r²SCAN+rVV10 gives TeSe5 (space group C2) a mean atomic volume of 27.9 Å³ per atom.